First-principles data

cubic Au$_{2}$HfAl (Fm-3m, cubic) / HSE06+D3 / mean atomic volume 17.1 A^3/atom
Ag4OF3 (C2/m) / r²SCAN / mean atomic volume 14.0 A^3/atom
rhombohedral Cs$_{6}$PbCl$_{8}$ (R-3, rhombohedral) / r2SCAN+rVV10 / mean atomic volume 37.9 A^3/atom
RhAuCu4 (F-43m) / PET-MAD-S 1.6 (machine-learned potential) / mean atomic volume 12.8 A^3/atom